tetragonal Hf<sub>4</sub>ScN<sub>4</sub> (I4/m, No. 87) was studied in r2SCAN, where its unit cell volume equals 232.2 Å³ and its number of atoms in the cell equals 18. monoclinic Nb<sub>2</sub>S (C2/m, No. 12) was studied in r2SCAN, where its unit cell volume (24 atoms) equals 423.8 Å³. Within RPBE, Al2AsSb (R3m) is found to have a unit cell volume (hexagonal axes) of 329.3 Å³ and a number of formula units Z of 3. Within r2SCAN, rhombohedral Nb<sub>2</sub>CN (R-3m, No. 166) is found to have a unit cell volume (hexagonal axes, 12 atoms) of 133.0 Å³. Within AM05, tetragonal InCuSiSe<sub>4</sub> (I-4, No. 82) is found to have a unit cell volume (14 atoms) of 353.5 Å³. monoclinic Nb<sub>8</sub>Ag<sub>2</sub>O<sub>21</sub> (C2/m, No. 12) was studied in PBEsol, where its unit cell volume equals 693.7 Å³ and its number of atoms in the cell equals 62. Within r2SCAN, tetragonal MoTaBa<sub>2</sub>O<sub>6</sub> (P4/mmm, No. 123) is found to have a unit cell volume of 136.8 Å³ and a number of formula units Z of 1. rhombohedral GaLa<sub>2</sub>Te (R-3m, No. 166) was studied in N12, where its unit cell volume (hexagonal axes) equals 376.9 Å³ and its number of formula units Z equals 3.